- triclinic Ti4Ta2Nb2W (P-1): r2SCAN density of states at the Fermi level with spin-orbit coupling 1.37 per eV per atom, cohesive energy with SOC 5.96 eV atom⁻¹
- tetragonal Ir2CoAl3 (P4/mmm), neutral Ir vacancy, 24-atom simulation cell: PBEsol+DMFT largest lasting magnetic moment of any d shell in the paramagnetic regime 0.312 Bohr magnetons, largest instantaneous d-shell magnetic moment 1.356 Bohr magnetons
- pyrite-type MgSe2 (Pa-3): diffusion Monte Carlo on cohesion (with LDA's fixed nodes) diffusion Monte Carlo cohesive energy 3.25 eV atom⁻¹
- monoclinic Ti6Ni2N (C2/m): r2SCAN formation energy from the elements -0.66 eV atom⁻¹